First-principles data

SrNd2Os3Si9 [Cm]; r2SCAN (remark: 4f moments left out); total magnetic moment 0.00 μB/formula unit
FeZn7 [Fm-3m]; r2SCAN; total magnetic moment 2.51 μB/formula unit
Ti₂Sc₂N₃ [R3̄m]; r2SCAN; total magnetic moment 0.00 μB/formula unit
MnNb₂HfP₂ [Pmn2₁]; r²SCAN+rVV10 (remark: another spin order may be lower); total magnetic moment 2.53 μB/formula unit
Mg₄BaSi₃ [P4/mmm]; PBEsol; total magnetic moment 0.00 μB/formula unit
CrSe [P6₃mc]; HSE06 (remark: another spin order may be lower); total magnetic moment 4.0 μB/formula unit
Ru₂₂H₃ [P2₁/m]; r2SCAN; total magnetic moment 0.00 μB/formula unit
Al2CS [Pna21]; r2SCAN; total magnetic moment 0.00 μB/formula unit
BiPbNi₂ [Amm2]; PBE; total magnetic moment 0.00 μB/formula unit
Ti₃CoLa₂O₁₀ [I4̄m2]; PBEsol (remark: other calculations of this phase find no net moment); total magnetic moment 3.00 μB/formula unit
MgRhGa2 [Fm-3m]; r2SCAN; total magnetic moment 0.00 μB/formula unit
VTiO₄ [I4̄m2]; PBE; total magnetic moment 0.99 μB/formula unit
Co2MnGa2O8 [C2/m]; r²SCAN+U; total magnetic moment 0.00 μB/formula unit
Sn₁₂Fe₄MgCa₃ [P4₂/mmc]; r2SCAN; total magnetic moment 0.00 μB/formula unit
CeBr₃ [P6₃/m]; HISS; total magnetic moment 1.0 μB/formula unit
Ba2GaGeN [P21/m]; r²SCAN+rVV10; total magnetic moment 0.00 μB/formula unit
Ga₄NiSr₁₆Si₂₇ [P6̄m2]; r²SCAN+rVV10; total magnetic moment 0.00 μB/formula unit
RhBaF₅ [C2/c]; r2SCAN; total magnetic moment 0.00 μB/formula unit
Ga₃Ca₅ [I4/mcm]; PBE; total magnetic moment 0.00 μB/formula unit
InPd₅Si [P4/mmm]; r2SCAN; total magnetic moment 0.00 μB/formula unit
SnGe₃Te₄ [R3m]; HSEsol; total magnetic moment 0.00 μB/formula unit
Th3N2 [P-3m1]; r2SCAN; total magnetic moment 0.00 μB/formula unit
LaNaTe₂ [R3̄m]; r²SCAN+rVV10; total magnetic moment 0.00 μB/formula unit
Sn₃RhMn₂ [Cmmm]; r2SCAN; total magnetic moment 0.00 μB/formula unit